Formula & Space group & Method & Result \\
\hline
orthorhombic O$_{4}$SnTe & Cmmm & GGA-PBE & volume of the unit cell 165.1 Å³; number of atoms in the cell 12 \\
orthorhombic FeNi$_{2}$ & Cmmm & DFT-LDA & volume of the unit cell 123.5 Å³; number of formula units Z 4 \\
SrAgZn2In & Imm2 & r2SCAN+SOC & volume of the unit cell 226.6 Å³; number of formula units Z 2 \\
rhombohedral Be$_{7}$O$_{6}$S & R3 & r2SCAN+rVV10 & volume of the unit cell (hexagonal axes, Z = 3) 326.3 Å³ \\
monoclinic Pb$_{2}$SSeSn$_{2}$Te$_{2}$ & P2/m & PET-OMat-S (machine-learned potential) & volume of the unit cell 246.0 Å³; number of atoms in the cell 8 \\
orthorhombic CdO$_{5}$Zn$_{4}$ & Imm2 & MACE-MPA-0 (machine-learned potential) & volume of the unit cell 264.1 Å³; number of formula units Z 2 \\
tetragonal MgPb$_{2}$Se$_{5}$Zn$_{2}$ & I$\bar{4}$m2 & r²SCAN & volume of the unit cell (20 atoms) 583.8 Å³; volume per atom 29.19 Å³ \\
ZrSnSSe3 & Pmn21 & rev-vdW-DF2 & volume of the unit cell 307.5 Å³; number of formula units Z 2; volume per atom 25.63 Å³ \\
AgAlSiTe3Se & P1 & PET-OMAD-S (machine-learned potential) & volume of the unit cell 197.3 Å³; number of formula units Z 1; volume per atom 28.18 Å³ \\
trigonal Mo$_{3}$SSe$_{3}$Te$_{2}$ & P3m1 & rVV10 & volume of the unit cell (9 atoms) 202.2 Å³ \\
rhombohedral Cd$_{6}$Ni & R$\bar{3}$m & GGA-PBEsol & volume of the unit cell (hexagonal axes) 393.7 Å³; number of formula units Z 3 \\
hexagonal Al$_{5}$C$_{3}$N & P6$_{3}$/mmc & PET-MAD-S 1.6 (machine-learned potential) & volume of the unit cell 200.7 Å³; number of atoms in the cell 18 \\
cubic Al$_{3}$As$_{4}$Ga & P$\bar{4}$3m & GGA-PBE & volume of the unit cell (8 atoms) 189.5 Å³ \\
orthorhombic H$_{7}$NaV$_{2}$ & Cmcm & GGA-PBE & volume of the unit cell 274.8 Å³; number of atoms in the cell 40 \\
hexagonal Al$_{3}$Ga$_{2}$NiY$_{3}$ & P$\bar{6}$2m & r²SCAN & volume of the unit cell (9 atoms) 175.0 Å³ \\
orthorhombic Cu$_{3}$Gd$_{2}$Ni & Pmc2$_{1}$ & GGA-PBE & volume of the unit cell 216.5 Å³; number of formula units Z 2 \\